First-principles data

With r2SCAN+U+rVV10, we obtain for KBiMnCl6 (space group P-31c) an effective density of valence states at 300 K of 9.2e+20 per cm³, a distance to the next valence band of its spin of 0.00 eV and a distance to the valence top of the other spin of 0.38 eV.
Calculations on Na3MnNp2Se6 (space group C2/m) with r2SCAN+rVV10 yield an effective density of valence states at 300 K of 1.2e+20 per cm³, a distance to the next valence band of its spin of 0.11 eV and a distance to the valence top of the other spin of 1.28 eV.
Calculations on RbFe3(SeO4)2(OH)6 (space group R-3m) with r2SCAN+U yield an effective density of valence states at 300 K of 5.3e+19 per cm³, a distance to the next valence band of its spin of 0.75 eV and a distance to the valence top of the other spin of 0.51 eV.
With r2SCAN+rVV10, we obtain for Fr2EuCl4 (space group I4/mmm) an effective density of valence states at 300 K of 1.6e+21 per cm³ and a distance to the next valence band of its spin of 0.00 eV.